Calculated properties

## Ta2PtSe7 [C2/m]
r2SCAN + spin-orbit coupling results
remark: The undoped crystal's own electrons and holes change the coefficient by 10 μV/K or more up to 10²⁰ per cm³ at 300 K, up to 10²¹ at 600 K and up to 10²¹ at 900 K, and the second set's often at heavier doping and lower temperature too. Those values, of which some even have their sign reversed, hang on the overlap, and on giving electrons and holes the same relaxation time. r2SCAN can close a real gap. HSE06 gives these bands no gap
smallest eigenvalue of the σ/τ tensor at zero doping and 300 K: 3.1 ×10¹⁸ per Ω m s
smallest eigenvalue of the σ/τ tensor at zero doping and 600 K: 2.9 ×10¹⁸ per Ω m s
smallest eigenvalue of the σ/τ tensor at zero doping and 900 K: 2.7 ×10¹⁸ per Ω m s

## Sb<sub>2</sub>Se<sub>3</sub> [R-3c]
HSE06 + spin-orbit coupling results
σ<sub>a</sub>/τ (undoped, 300 K): 0.011 ×10¹⁸ per Ω m s
σ<sub>a</sub>/τ (undoped, 600 K): 0.57 ×10¹⁸ per Ω m s
σ<sub>a</sub>/τ (undoped, 900 K): 2.6 ×10¹⁸ per Ω m s
undoped conductivity σ along lattice vector c divided by scattering time τ at 300 K: 0.0060 ×10¹⁸ per Ω m s
undoped conductivity σ along lattice vector c divided by scattering time τ at 600 K: 0.31 ×10¹⁸ per Ω m s
undoped conductivity σ along lattice vector c divided by scattering time τ at 900 K: 1.5 ×10¹⁸ per Ω m s

## Cu<sub>2</sub>HgIn<sub>2</sub>S<sub>5</sub> [Cm]
r2SCAN + spin-orbit coupling results
remark: The undoped crystal's own electrons and holes change the coefficient by 10 μV/K or more up to 10¹⁹ per cm³ at 300 K, up to 10²⁰ at 600 K and up to 10²⁰ at 900 K, and the second set's often at heavier doping and lower temperature too. Those values, of which some even have their sign reversed, hang on the gap, and on giving electrons and holes the same relaxation time. r2SCAN can close a real gap
undoped electrical conductivity over relaxation time at 300 K: 0.78 ×10¹⁸ per Ω m s
undoped electrical conductivity over relaxation time at 600 K: 2.0 ×10¹⁸ per Ω m s
undoped electrical conductivity over relaxation time at 900 K: 3.5 ×10¹⁸ per Ω m s

## Hg2ZnS3 [Cmc21]
HSE06 + spin-orbit coupling results
undoped electrical conductivity over relaxation time at 900 K: 0.0025 ×10¹⁸ per Ω m s